Calculated properties

According to r2SCAN, Pd2TaAl in P4/mmm (remark: metallic, and in good metals electrons carry most of the heat) has a Pugh's ratio B/G of 2.55, a P-wave velocity VP of 5.11 km/s, a transverse sound velocity of 2.59 km/s, an average speed of sound of 2.90 km/s, a θD of 350 K and a minimal lattice thermal conductivity (k_min) of 0.94 W/m-K.
At the r2SCAN level, Cs2Ca2Be3F12 in P213 shows a Pugh's ratio B/G of 1.55, a P-wave velocity VP of 4.07 km/s, a transverse sound velocity of 2.40 km/s, an average speed of sound of 2.66 km/s, a θD of 315 K and a minimal lattice thermal conductivity (k_min) of 0.78 W/m-K.
According to r2SCAN, Hf6In2N in No. 164 (remark: metallic, and in good metals electrons carry most of the heat) has a Pugh's ratio B/G of 2.17, a P-wave velocity VP of 4.08 km/s, a transverse sound velocity of 2.18 km/s, an average speed of sound of 2.43 km/s, a θD of 269 K and a minimal lattice thermal conductivity (k_min) of 0.65 W/m-K.
At the r2SCAN level, PrNiC2 in No. 38 (remark: metallic, and in good metals electrons carry most of the heat) shows a Pugh's ratio B/G of 1.64, a P-wave velocity VP of 6.29 km/s, a transverse sound velocity of 3.65 km/s, an average speed of sound of 4.05 km/s, a θD of 506 K and a minimal lattice thermal conductivity (k_min) of 1.3 W/m-K.
According to r2SCAN, ordered W0.5Mo0.5Cr in No. 123 (remark: metallic, and in good metals electrons carry most of the heat) has a Pugh's ratio B/G of 1.98, a P-wave velocity VP of 6.13 km/s, a transverse sound velocity of 3.36 km/s, an average speed of sound of 3.75 km/s, a θD of 467 K and a minimal lattice thermal conductivity (k_min) of 1.3 W/m-K.
At the r2SCAN level, YAg2Zn4 in No. 139 (remark: metallic, and in good metals electrons carry most of the heat) shows a Pugh's ratio B/G of 3.92, a P-wave velocity VP of 4.01 km/s, a transverse sound velocity of 1.75 km/s, an average speed of sound of 1.97 km/s, a θD of 228 K and a minimal lattice thermal conductivity (k_min) of 0.63 W/m-K.
At the r2SCAN level, CaGaAl2 in No. 62 (remark: metallic, and in good metals electrons carry most of the heat) shows a Pugh's ratio B/G of 1.49, a P-wave velocity VP of 5.90 km/s, a transverse sound velocity of 3.51 km/s, an average speed of sound of 3.89 km/s, a θD of 414 K and a minimal lattice thermal conductivity (k_min) of 0.92 W/m-K.
According to r²SCAN+rVV10, K3AsSe4 in No. 62 has a Pugh's ratio B/G of 1.79, a P-wave velocity VP of 3.03 km/s, a transverse sound velocity of 1.71 km/s, an average speed of sound of 1.91 km/s, a θD of 180 K and a minimal lattice thermal conductivity (k_min) of 0.36 W/m-K.
At the r2SCAN level, Y2NiAl4Ge2 in No. 139 (remark: metallic, and in good metals electrons carry most of the heat) shows a Pugh's ratio B/G of 1.44, a P-wave velocity VP of 6.15 km/s, a transverse sound velocity of 3.69 km/s, an average speed of sound of 4.08 km/s, a θD of 461 K and a minimal lattice thermal conductivity (k_min) of 1.1 W/m-K.
According to r²SCAN+U, MnAlGeO5 in Pnnm has a Pugh's ratio B/G of 1.93, a P-wave velocity VP of 7.29 km/s, a transverse sound velocity of 4.04 km/s, an average speed of sound of 4.50 km/s, a θD of 582 K and a minimal lattice thermal conductivity (k_min) of 1.6 W/m-K.
At the r2SCAN level, Y3CuZn3 in C2/m (remark: metallic, and in good metals electrons carry most of the heat) shows a Pugh's ratio B/G of 2.50, a P-wave velocity VP of 4.28 km/s, a transverse sound velocity of 2.19 km/s, an average speed of sound of 2.45 km/s, a θD of 263 K and a minimal lattice thermal conductivity (k_min) of 0.62 W/m-K.
According to r2SCAN, Sr4GaTaO8 in No. 65 has a Pugh's ratio B/G of 1.84, a P-wave velocity VP of 6.09 km/s, a transverse sound velocity of 3.42 km/s, an average speed of sound of 3.80 km/s, a θD of 470 K and a minimal lattice thermal conductivity (k_min) of 1.2 W/m-K.
At the r2SCAN level, TaFe5Pt6 in Cmmm (remark: metallic, and in good metals electrons carry most of the heat) shows a Pugh's ratio B/G of 2.25, a P-wave velocity VP of 4.74 km/s, a transverse sound velocity of 2.51 km/s, an average speed of sound of 2.80 km/s, a θD of 344 K and a minimal lattice thermal conductivity (k_min) of 0.92 W/m-K.
According to r²SCAN+rVV10, Ag2Ge3Te4 in No. 12 has a Pugh's ratio B/G of 1.57, a P-wave velocity VP of 3.17 km/s, a transverse sound velocity of 1.86 km/s, an average speed of sound of 2.06 km/s, a θD of 206 K and a minimal lattice thermal conductivity (k_min) of 0.43 W/m-K.
At the r2SCAN level, Co4NiPt4 in No. 139 (remark: metallic, and in good metals electrons carry most of the heat) shows a Pugh's ratio B/G of 2.74, a P-wave velocity VP of 4.76 km/s, a transverse sound velocity of 2.36 km/s, an average speed of sound of 2.65 km/s, a θD of 335 K and a minimal lattice thermal conductivity (k_min) of 0.95 W/m-K.
At the r2SCAN level, Y2RhZn3 in No. 8 (remark: metallic, and in good metals electrons carry most of the heat) shows a Pugh's ratio B/G of 3.44, a P-wave velocity VP of 4.21 km/s, a transverse sound velocity of 1.93 km/s, an average speed of sound of 2.17 km/s, a θD of 242 K and a minimal lattice thermal conductivity (k_min) of 0.63 W/m-K.
According to r²SCAN+rVV10, Ta2NiSe7 in No. 12 (remark: metallic, and in good metals electrons carry most of the heat) has a Pugh's ratio B/G of 1.64, a P-wave velocity VP of 3.07 km/s, a transverse sound velocity of 1.78 km/s, an average speed of sound of 1.98 km/s, a θD of 211 K and a minimal lattice thermal conductivity (k_min) of 0.48 W/m-K.
According to r2SCAN, Sr3Mg2Al7 in No. 166 (remark: metallic, and in good metals electrons carry most of the heat) has a Pugh's ratio B/G of 1.30, a P-wave velocity VP of 5.87 km/s, a transverse sound velocity of 3.62 km/s, an average speed of sound of 3.99 km/s, a θD of 417 K and a minimal lattice thermal conductivity (k_min) of 0.90 W/m-K.
At the r²SCAN+rVV10 level, Ba3Au2Zn2Sb4 in P-3m1 (remark: metallic, and in good metals electrons carry most of the heat) shows a Pugh's ratio B/G of 2.00, a P-wave velocity VP of 3.42 km/s, a transverse sound velocity of 1.88 km/s, an average speed of sound of 2.09 km/s, a θD of 200 K and a minimal lattice thermal conductivity (k_min) of 0.41 W/m-K.
At the r2SCAN level, PtSi in No. 194 (remark: metallic, and in good metals electrons carry most of the heat) shows a Pugh's ratio B/G of 3.13, a P-wave velocity VP of 4.91 km/s, a transverse sound velocity of 2.32 km/s, an average speed of sound of 2.61 km/s, a θD of 310 K and a minimal lattice thermal conductivity (k_min) of 0.84 W/m-K.
At the r²SCAN+U+rVV10 level, Cs3CoBr5 in No. 140 shows a Pugh's ratio B/G of 1.72, a P-wave velocity VP of 2.47 km/s, a transverse sound velocity of 1.41 km/s, an average speed of sound of 1.57 km/s, a θD of 139 K and a minimal lattice thermal conductivity (k_min) of 0.26 W/m-K.
At the r2SCAN level, Au2Sb in No. 63 (remark: metallic, and in good metals electrons carry most of the heat) shows a Pugh's ratio B/G of 6.28, a P-wave velocity VP of 3.06 km/s, a transverse sound velocity of 1.11 km/s, an average speed of sound of 1.26 km/s, a θD of 136 K and a minimal lattice thermal conductivity (k_min) of 0.39 W/m-K.
At the r2SCAN level, BaLaAgO3 in No. 11 shows a Pugh's ratio B/G of 4.60, a P-wave velocity VP of 4.15 km/s, a transverse sound velocity of 1.70 km/s, an average speed of sound of 1.93 km/s, a θD of 210 K and a minimal lattice thermal conductivity (k_min) of 0.56 W/m-K.
According to r²SCAN+rVV10, BaPdZrTe3 in No. 11 (remark: metallic, and in good metals electrons carry most of the heat) has a Pugh's ratio B/G of 2.11, a P-wave velocity VP of 3.42 km/s, a transverse sound velocity of 1.84 km/s, an average speed of sound of 2.06 km/s, a θD of 199 K and a minimal lattice thermal conductivity (k_min) of 0.42 W/m-K.
According to r2SCAN, SrAlP in No. 62 (remark: metallic, and in good metals electrons carry most of the heat) has a Pugh's ratio B/G of 1.43, a P-wave velocity VP of 5.73 km/s, a transverse sound velocity of 3.45 km/s, an average speed of sound of 3.81 km/s, a θD of 390 K and a minimal lattice thermal conductivity (k_min) of 0.83 W/m-K.
According to r²SCAN+rVV10, orthorhombic CsAgCl2 has a Pugh's ratio B/G of 2.77, a P-wave velocity VP of 2.92 km/s, a transverse sound velocity of 1.44 km/s, an average speed of sound of 1.61 km/s, a θD of 157 K and a minimal lattice thermal conductivity (k_min) of 0.34 W/m-K.
According to r2SCAN, Hf3TaRu4 in P4/mmm (remark: metallic, and in good metals electrons carry most of the heat) has a Pugh's ratio B/G of 2.34, a P-wave velocity VP of 4.98 km/s, a transverse sound velocity of 2.60 km/s, an average speed of sound of 2.91 km/s, a θD of 340 K and a minimal lattice thermal conductivity (k_min) of 0.87 W/m-K.
At the r²SCAN+rVV10 level, ScTeSe4 in No. 12 (remark: metallic, and in good metals electrons carry most of the heat) shows a Pugh's ratio B/G of 2.57, a P-wave velocity VP of 3.24 km/s, a transverse sound velocity of 1.64 km/s, an average speed of sound of 1.84 km/s, a θD of 185 K and a minimal lattice thermal conductivity (k_min) of 0.41 W/m-K.
At the r2SCAN level, AgAu5Ga2 in Immm (remark: metallic, and in good metals electrons carry most of the heat) shows a Pugh's ratio B/G of 5.87, a P-wave velocity VP of 3.10 km/s, a transverse sound velocity of 1.15 km/s, an average speed of sound of 1.31 km/s, a θD of 150 K and a minimal lattice thermal conductivity (k_min) of 0.45 W/m-K.
According to r2SCAN, Zr2Ir3PtSi4 in No. 115 (remark: metallic, and in good metals electrons carry most of the heat) has a Pugh's ratio B/G of 3.37, a P-wave velocity VP of 5.23 km/s, a transverse sound velocity of 2.41 km/s, an average speed of sound of 2.72 km/s, a θD of 323 K and a minimal lattice thermal conductivity (k_min) of 0.89 W/m-K.
According to r2SCAN, VRhIr2 in No. 40 (remark: metallic, and in good metals electrons carry most of the heat) has a Pugh's ratio B/G of 1.81, a P-wave velocity VP of 5.88 km/s, a transverse sound velocity of 3.32 km/s, an average speed of sound of 3.69 km/s, a θD of 460 K and a minimal lattice thermal conductivity (k_min) of 1.2 W/m-K.
At the r2SCAN level, Sc5Ir4Ga in No. 123 (remark: metallic, and in good metals electrons carry most of the heat) shows a Pugh's ratio B/G of 2.30, a P-wave velocity VP of 4.75 km/s, a transverse sound velocity of 2.49 km/s, an average speed of sound of 2.79 km/s, a θD of 323 K and a minimal lattice thermal conductivity (k_min) of 0.82 W/m-K.